crystal, space group, system, functional, remark, result, experiment
YZn2Al, R-3m, constrained to the YPd2Al lattice, r²SCAN, -, "DOS within ~0.2 eV of E_F 0.393 states/eV per atom; mean Fermi velocity ⟨v_F⟩ 6.512 10⁵ m/s; direction-averaged ω_p 5.241 eV; intraband plasma frequency ω_p (E ∥ ab) 4.815 eV; ħω_p,c 6.002 eV; orientation-averaged ρλ product 13.36 10⁻¹⁶ Ω m²", -
Sr2Mg16In, R3m, -, r²SCAN, -, indium electric field gradient (V_zz) -4.46 ×10²¹ V/m²; η_Q(In) 0.00; magnitude of e²qQ/h at the In site 83.2 MHz; highest pure quadrupole resonance frequency of indium 13.9 MHz, -
Sc5In2Te2, Cmce, -, r²SCAN, -, average volume per atom 24 Å^3/atom, -
orthorhombic yttrium orthoferrite (100), -, -, r2SCAN+U, -, surface formation energy 1.4 J m-2, -
ordered Cd0.75Zn0.25Se, I-42m, -, HSE06, -, computed energy gap 1.6 eV, -
a-Al0.56B0.22Y0.22O1.5, -, -, r2SCAN+rVV10, a learned potential made the glass, 300 K min. thermal conductivity (Cahill-Pohl) 1.2 W/(m K); Cahill-Pohl minimum thermal conductivity at high temperature 1.5 W/(m K); longitudinal wave velocity 6.69 km s⁻¹; shear-wave velocity V_S 3.55 km s⁻¹, -
Ca2MnCrO6, P-1, -, r2SCAN+U, -, avg. Bader vol. (Ca) 10.8 Å³; avg. Bader vol. (Mn) 6.5 Å³; avg. Bader vol. (Cr) 6.7 Å³; avg. Bader vol. (O) 11.5 Å³, -
NiSbF, Pmmn, "(010) surface, ending in half a plane of NiSbF over NiSbF", r²SCAN, -, surface formation energy 0.4 J m-2, -
NiSc2TiO6, R3, -, r2SCAN+U, -, Neel temperature 3.6 K; MFA critical temperature T_c 4.3 K; paramagnetic Curie–Weiss temperature -0.43 K; energy width of the spin-wave spectrum 1.4 meV; maximum magnon propagation speed 0.45 km s⁻¹, -
silver gallium telluride (AgGaTe2), I-42d, -, PBE+D3, -, lattice constant a 6.316 angstrom; lattice constant c 12.108 angstrom, "a = 6.301, c = 11.96 Å (chalcopyrite, 298 K)"
a-Si0.58Al0.3Zr0.12O1.85, -, -, r2SCAN+rVV10, a learned potential made the glass, site-averaged Al Born charge 2.70 e; site-averaged O Born charge -1.72 e; site-averaged Si Born charge 3.23 e; site-averaged Zr Born charge 4.26 e, -
Na3Rh2VSe6, C2/m, -, r²SCAN, -, total magnetic moment per atom 0.2 μB per atom, -
TaNbV2O6, R3, -, r2SCAN+U, -, C15 -11.6 GPa, -
Cu2HgAl2S5, Cm, -, MACE-MPA-0 (machine-learned potential), -, lowest ω_opt(Γ) (< 0 if imaginary) 33.27 1/cm, -
Ca5Ge2As6, Pbam, -, r²SCAN, -, occupation n_4s per Ge atom 1.4; mean energy of the filled germanium 4s states measured from the Fermi level -9.45 eV; occupation n_4p per Ge atom 2.5; occupation n_4s per As atom 1.7; mean energy of the filled arsenic 4s states measured from the Fermi level -10.39 eV; occupation n_4p per As atom 4.3, -
GaAs, -, "O migration by the interstitial mechanism, zinc-blende, charge 0", r²SCAN, -, energy barrier for migration in three dimensions 1.64 eV, -
tantalum tetratelluride (TaTe4), C2/c, "substitutional Zn on the Ta site, site fraction 1/6", HSE06, doubtful: it includes the strain energy of another functional's geometry, ΔE_sub 1.8 eV, -
ordered Sr0.75Ca0.25Al2, R3m, -, r²SCAN, -, C11 109 GPa; C12 25.7 GPa; C13 25.8 GPa; C33 110 GPa; C44 40.9 GPa; C14 -0.4 GPa, -
YScPdCu, Amm2, -, PET-OMat-S (machine-learned potential), -, lowest ω_opt(Γ) (< 0 if imaginary) 101.7 1/cm, -
Ni2TaAl, P63/mmc, -, r²SCAN, -, magnetic moment on the nickel atom 0.07 μ_B, -
K8Bi2Te, Immm, -, r2SCAN+rVV10, -, occupation n_3p per K atom 6.0; centroid of the occupied K 3p PDOS (E_VBM = 0) -15.03 eV; occupation n_6s per Bi atom 1.8; centroid of the occupied Bi 6s PDOS (E_VBM = 0) -9.02 eV; occupation n_6p per Bi atom 4.8; centroid of the occupied Bi 6p PDOS (E_VBM = 0) -0.43 eV, -
EuPtIn4, Cmcm, -, r²SCAN, -, C11 115 GPa; C12 34.1 GPa; C13 61.3 GPa; C22 123 GPa; C23 43.9 GPa; C33 85.0 GPa, -
CaAl12, I4/mmm, -, r²SCAN, -, CIELAB lightness L* 94; CIELAB a* 0.00; CIE b* 0.00; chroma (C*_ab) 0.00, -
Mg2Zn5O7, Imm2, -, HSE06, -, computed energy gap 3.0 eV, -
M'-type lutetium tantalate, -, "substitutional Cl on the O site, 4g site at (0.25, 0.08, 0.59)", HSE06, further charges may be stable, E(+/0) - E_VBM 4.79 eV; donor ionization energy (+/0) 0.96 eV, -
pentavanadium trisilicide (V5Si3), I4/mcm, -, RPBE, -, ΔH_f -0.6 eV/atom, formation enthalpy -400 kJ/mol (298 K)
Cd4SeTe3, Cmmm, -, PBEsol, -, DOS within ~0.2 eV of E_F 0.450 states/eV per atom, -
HfCo6Zn5, Cmmm, -, r²SCAN, -, DOS(E_F) 0.57 per eV per atom, -
Co2NiAl, P4/mmm, "under uniaxial strain of -3% in the [110] direction, other dimensions fixed", HSE06, -, lowest ω_opt(Γ) (< 0 if imaginary) 176.2 1/cm, -
vacancy-ordered double perovskite Cs2SnCl6, Fm-3m, -, r2SCAN+rVV10, -, E_hull 0.0 meV atom⁻¹; cohesive energy of the solid 3.32 eV/atom; ρ_calc 3.65 g/cc; formation enthalpy with spin-orbit coupling -1.880 eV/atom, -
ScZr2NiAu2Al3, Amm2, -, r²SCAN, -, N(E_F) including spin-orbit coupling 0.51 per eV per atom, -
La24OTe45I, Cm, -, r²SCAN, -, total magnetic moment per atom 0.0 μB per atom, -